Calculated properties

According to r2SCAN, Ca2Pt5Si2 [P4/mmm] has a mean Ca Bader volume of 11.6 Å3, a mean Pt Bader volume of 21.4 Å3 and a mean Si Bader volume of 11.9 Å3.